formula & space group & method & remark & total magnetic moment [μB per formula unit] \\
\hline
Pt2VO6 & C2/m & r²SCAN+U & - & 0.43 \\
Nd2LuO4Br & P4/nbm & DFT (PBE) & 4f moments left out & 0.00 \\
IrCo8 & I4/mmm & DFT (PBEsol) & - & 13.00 \\
HgInCl4 & P-1 & r²SCAN+rVV10 & - & 0.00 \\
MoGeSi & P4/nmm & r2SCAN meta-GGA & - & 0.00 \\
Sc2RuCu & P4/mmm & r²SCAN+rVV10 & - & 0.00 \\
Ca4FeCo(CN)4 & C2/m & r2SCAN meta-GGA & - & 3.00 \\
YbPu(BO3)2 & R-3 & r²SCAN+U & - & 4.0 \\